First-principles data

Calculations on SnHgBa$_4$S$_6$ (space group P-3m1, No. 164) with PET-OMat-S (machine-learned potential) yield a unit cell volume (Z = 1) of 360.0 Å³.
Calculations on Ni$_5$Co$_4$Mo$_3$ (space group P4/mmm, No. 123) with DFT-r2SCAN yield a unit cell volume (12 atoms) of 137.7 Å³ and a volume per atom of 11.47 Å³.
Calculations on Ga$_3$B$_3$As$_4$Sb$_2$ (space group P3m1, No. 156) with DFT-PBEsol yield a conventional cell volume (12 atoms) of 235.1 Å³.
Calculations on VMg$_2$N$_3$ (space group Cmc2$_1$, No. 36) with DFT-r2SCAN yield a volume of the unit cell (Z = 4) of 287.3 Å³.
With mBEEF, we obtain for Au2HgSiSe2Te2 (space group Fmm2) a volume of the conventional unit cell of 892.7 Å³, a number of formula units Z of 4 and a volume per atom of 27.90 Å³.
With DFT-r2SCAN, we obtain for Y$_6$N$_5$F (space group C2/m, No. 12) a volume of the unit cell of 352.8 Å³ and a number of formula units Z of 2.
With DFT-r2SCAN, we obtain for AgMgYb (space group Pnma, No. 62) a unit cell volume of 286.2 Å³, a number of atoms in the cell of 12 and a volume per atom of 23.85 Å³.
Calculations on Al$_2$Ga$_3$BAs$_6$ (space group P3m1, No. 156) with DFT (LDA) yield a cell volume (Z = 1) of 250.4 Å³.
Calculations on V$_3$TiO$_9$ (space group Cc, No. 9) with r2SCAN+U yield a volume of the conventional unit cell (Z = 4) of 802.4 Å³.
Calculations on Rb2NaMoF6 (space group Fm-3m) with DFT-PBE yield a volume of the conventional unit cell (Z = 4) of 675.6 Å³.
With PBE+D3, we obtain for InGaSSe (space group R3m) a cell volume V (hexagonal axes) of 311.5 Å³, a number of formula units Z of 3 and a volume per atom of 25.96 Å³.
Calculations on BiMn (space group P6$_3$/mmc, No. 194) with DFT-PBEsol yield a cell volume (Z = 2) of 86.73 Å³.